Calculated properties

Fr2MnFe(CN)6 (Fm-3m, No. 225)
functional: DFT-r2SCAN
mean electron effective mass: 5.50 electron masses

Sr2Au2AsPO8 (Amm2)
functional: DFT-r2SCAN
mean electron effective mass: 0.45 electron masses

Be8CoIrAl2 (P-4m2)
functional: DFT-PBEsol
remark: doubtful
mean electron effective mass: 0.38 electron masses

C20H20CuF6N4P (I-4, No. 82)
functional: r2SCAN+rVV10
mean electron effective mass: 5.30 electron masses

FrAuH3 (I4/mmm)
functional: DFT-r2SCAN
mean electron effective mass: 0.43 electron masses

CsTl2MnBr5 (I4/mcm, No. 140)
functional: r2SCAN+U+rVV10
mean electron effective mass: 0.97 electron masses

Be2Ge2P3As (C2)
functional: r2SCAN+rVV10+SOC
mean electron effective mass: 0.34 electron masses

Cs2LiScI6 (P-3m1, No. 164)
functional: r2SCAN+rVV10
mean electron effective mass: 2.90 electron masses